DFT results

SnSi3O8 [Immm] by DFT (PBE) -> volume of the unit cell 219.9 Å³, number of formula units Z 2
ScBP₂ [Amm2, No. 38] by DFT (PBEsol) -> volume of the unit cell 494.6 Å³, number of formula units Z 8
PbCdSnS₃ [P3m1, No. 156] by MS0 -> volume of the unit cell 143.0 Å³, number of atoms in the cell 6, volume per atom 23.84 Å³
CoCu [R-3m] by PET-OMat-S (machine-learned potential) -> volume of the unit cell (hexagonal axes) 135.8 Å³, number of atoms in the cell 12, volume per atom 11.32 Å³
CaZnGe [P4/nmm, No. 129] by DFT (PBEsol) -> volume of the unit cell 122.6 Å³, number of formula units Z 2, volume per atom 20.43 Å³
CaRhGa₃ [I4mm, No. 107] by r2SCAN meta-GGA -> volume of the unit cell (10 atoms) 190.4 Å³
CdBeZn₂S₄ [R3m, No. 160] by DFT (PBEsol) -> volume of the unit cell (hexagonal axes) 461.3 Å³, number of atoms in the cell 24
Nb₄Mn₄Ni₄Tl₃Ga [P4̄3m, No. 215] by MACE-MPA-0 (machine-learned potential) (remark: not the ground state) -> volume of the unit cell 243.8 Å³, number of formula units Z 1
PdPtAgAl [I4/mmm] by r2SCAN meta-GGA -> volume of the unit cell (Z = 4) 242.2 Å³
orthorhombic perovskite barium zirconium sulfide by DFT (PBEsol) -> volume of the unit cell (20 atoms) 470.7 Å³, volume per atom 23.53 Å³
CdZnGeSiN4 [I-4] by r2SCAN meta-GGA -> volume of the unit cell 185.9 Å³, number of formula units Z 2
Co2NiGe [Cmcm] by r2SCAN meta-GGA -> volume of the unit cell 181.3 Å³, number of formula units Z 4
ilmenite-type zinc metastannate [R3̄, No. 148] by optB88-vdW -> volume of the unit cell (hexagonal axes) 352.9 Å³, number of atoms in the cell 30, volume per atom 11.76 Å³
MgGa2SiAs4 [I-42m] by r²SCAN+D3(BJ)-ATM -> volume of the unit cell (Z = 2) 365.5 Å³
CdZn₃STe₃ [Amm2, No. 38] by HSE06 hybrid DFT -> volume of the unit cell 448.1 Å³, number of atoms in the cell 16, volume per atom 28.01 Å³
zinc-blende gallium antimonide [F4̄3m, No. 216] by r2SCAN meta-GGA -> volume of the unit cell (Z = 4) 229.5 Å³
Al2Mo5 [R-3m] by HSEsol -> volume of the unit cell (hexagonal axes, 21 atoms) 316.5 Å³
ZrSnS2Te2 [P3m1] by PBE+D3(BJ) -> volume of the unit cell (6 atoms) 155.9 Å³
Pt₆MgAl [Fm3̄m, No. 225] by r2SCAN meta-GGA -> volume of the unit cell 477.0 Å³, number of formula units Z 4
Pb₂SnNbO₆ [P4/mmm, No. 123] by DFT (PBEsol) -> volume of the unit cell (Z = 1) 134.9 Å³
Pb2TeO5 [C2/m] by DFT (PBEsol) -> volume of the unit cell 551.4 Å³, number of atoms in the cell 32
CsRb3Cl4 [Pm-3m] by DFT-LDA -> volume of the unit cell 271.7 Å³, number of atoms in the cell 8
MgY4Zn2Al [R-3m] by SG4 -> volume of the unit cell (hexagonal axes) 560.7 Å³, number of atoms in the cell 24
BeZn₂S₂Se [P3m1, No. 156] by DFT (PBEsol) -> volume of the unit cell (6 atoms) 111.4 Å³